TaNi2Ru (P4/mmm)
functional: DFT (r2SCAN)
unit cell volume: 51.52 Å³
number of formula units Z: 1

tetragonal CoAg3Zn4 (#123)
functional: DFT (PBEsol)
unit cell volume (8 atoms): 113.5 Å³

orthorhombic Cu2CdSnS4 (#42)
functional: DFT (PBEsol)
cell volume: 664.0 Å³
number of formula units Z: 4

zincblende GaSb (#216)
functional: r2SCAN+D4
volume of the conventional unit cell: 227.9 Å³
number of formula units Z: 4
volume per atom: 28.48 Å³